Calculated properties

With DFT (r2SCAN), we obtain for Cu$_2$GaZn$_8$ [C2/m] a quadrupole coupling size (Ga) of 35.3 MHz and a highest NQR line (Ga) of 18.4 MHz.